{"compound": "CdBr₂", "space_group": "#166", "system": "nanosheet, 3 layers", "method": "r²SCAN+D3(BJ)", "cleavage energy [J m-2]": 0.21}
{"compound": "Zr₂SSeTe₂", "space_group": "#6", "system": "nanosheet, 2 layers", "method": "rVV10", "cleavage energy [J m-2]": 0.41}